Compound & Space group & Method & Result \\
\hline
Na$_{2}$O$_{7}$Se$_{2}$ & P-1, No. 2 & HSE06 hybrid DFT & cell volume 330.4 Å³; number of formula units Z 2 \\
MgSeTe$_{4}$Zn$_{4}$ & Imm2, No. 44 & DFT (PBEsol) & cell volume 555.0 Å³; number of formula units Z 2 \\
F$_{6}$FeMg & C2/m, No. 12 & r2SCAN+U & cell volume (32 atoms) 391.7 Å³ \\
Mg4Zr2AgAu3Ga4 & Pm & r2SCAN meta-GGA & cell volume 263.3 Å³; number of atoms in the cell 14 \\
Mg$_{2}$NCl (magnesium nitride chloride) & R-3m, No. 166 & r2SCAN meta-GGA & cell volume (hexagonal axes) 167.4 Å³; number of atoms in the cell 12 \\
OsSSb & P2$_{1}$/c, No. 14 & PET-OMAD-S (machine-learned potential) & cell volume 219.9 Å³; number of atoms in the cell 12 \\
Ge$_{2}$IrMnYb & I-4m2, No. 119 & r2SCAN meta-GGA & cell volume 174.9 Å³; number of formula units Z 2; volume per atom 17.49 Å³ \\
wurtzite mercury(II) telluride & - & WC & cell volume (Z = 2) 138.6 Å³ \\
Mo$_{2}$Si$_{8}$VW & I-4m2, No. 119 & DFT (PBEsol) & cell volume 316.3 Å³; number of formula units Z 2 \\
TiSiO4 & C2221 & DFT (PBEsol) & cell volume (Z = 4) 492.9 Å³ \\
Al$_{2}$MgO$_{6}$Ti & P4/mmm, No. 123 & r2SCAN meta-GGA & cell volume 92.60 Å³; number of atoms in the cell 10; volume per atom 9.260 Å³ \\
α-trigermanium tetranitride & - & PET-OMat-S+D3(BJ) (machine-learned potential) & cell volume (28 atoms) 351.4 Å³; volume per atom 12.55 Å³ \\
WAs4 & C2/c & DFT (PBEsol) & cell volume 389.5 Å³; number of atoms in the cell 20 \\
BrO$_{4}$Y$_{3}$ & P4/mmm, No. 123 & HSE06 hybrid DFT & cell volume 138.1 Å³; number of atoms in the cell 8; volume per atom 17.26 Å³ \\
pyrite-type platinum diphosphide & Pa-3, No. 205 & PET-OMat-S (machine-learned potential) & cell volume (Z = 4) 189.8 Å³; volume per atom 15.81 Å³ \\
Ni2CoGaSe4 & Cm & r2SCAN meta-GGA & cell volume 335.2 Å³; number of atoms in the cell 16 \\